According to PBEsol+DMFT, trigonal NbS3TeZr (P3m1) has an electronic heat capacity coefficient of 9.852 mJ/(mol K²).

At the PBEsol+DMFT level, A15 IrV3 shows an electronic heat capacity coefficient of 8.164 mJ/(mol K²).